Computed values

[r2SCAN] NbIrSn (F-43m): vibrational entropy at 50 K = 8.1 J/(mol K), vibrational entropy at 100 K = 30.9 J/(mol K), vibrational entropy at 200 K = 70.8 J/(mol K), vibrational entropy at 298 K = 98.4 J/(mol K), vibrational entropy at 600 K = 149.1 J/(mol K), vibrational entropy at 1000 K = 186.9 J/(mol K)